Simulation summary

Q: What does r2SCAN+rVV10 give for CsBaVS4 [Pnma, no. 62]?
A: The mean electron effective mass is 3.60 electron masses.